Computed values

[r²SCAN] Mg8Ga3Ge2 (Cmmm): CIELAB lightness = 81, CIELAB red-green coordinate a* = -1, CIELAB b* (+ yellow, − blue) = -2, C* value in CIELAB color space = 3
[r²SCAN] Y₂MgIr₅B₂ (P4/mbm, #127): CIELAB lightness = 78, CIELAB red-green coordinate a* = -2, CIELAB b* (+ yellow, − blue) = 2, C* value in CIELAB color space = 3
[r²SCAN] Ca5Cu2In (I4/mcm): CIELAB lightness = 84, CIELAB red-green coordinate a* = -1, CIELAB b* (+ yellow, − blue) = 3, C* value in CIELAB color space = 4
[r²SCAN] La₃Al₄Si₄ (Immm, #71): CIELAB lightness = 77, CIELAB red-green coordinate a* = 3, CIELAB b* (+ yellow, − blue) = 3, C* value in CIELAB color space = 4
[r²SCAN] SrPt₂In₂ (I4/mmm, #139): CIELAB lightness = 77, CIELAB red-green coordinate a* = 7, CIELAB b* (+ yellow, − blue) = 2, C* value in CIELAB color space = 8
[r²SCAN] SrPdPtSn₂ (P4/nmm, #129): CIELAB lightness = 84, CIELAB red-green coordinate a* = -3, CIELAB b* (+ yellow, − blue) = 14, C* value in CIELAB color space = 14
[r²SCAN] Hf₆Ru₇Ga₁₆ (Fm3̄m, #225): CIELAB lightness = 77, CIELAB red-green coordinate a* = -3, CIELAB b* (+ yellow, − blue) = 9, C* value in CIELAB color space = 9
[r²SCAN] YCoGe₂ (Cmcm, #63): CIELAB lightness = 69, CIELAB red-green coordinate a* = 3, CIELAB b* (+ yellow, − blue) = -3, C* value in CIELAB color space = 4
[r²SCAN] La2PtCuGe4 (Amm2): CIELAB lightness = 77, CIELAB red-green coordinate a* = -1, CIELAB b* (+ yellow, − blue) = 5, C* value in CIELAB color space = 5
[r²SCAN] LaAuZnAl2 (I-4m2): CIELAB lightness = 79, CIELAB red-green coordinate a* = -1, CIELAB b* (+ yellow, − blue) = -1, C* value in CIELAB color space = 1
[r²SCAN] Au₄GaBi (C2/m, #12): CIELAB lightness = 85, CIELAB red-green coordinate a* = 1, CIELAB b* (+ yellow, − blue) = 1, C* value in CIELAB color space = 2
[r²SCAN] CoGaAl₂ (Cmcm, #63): CIELAB lightness = 79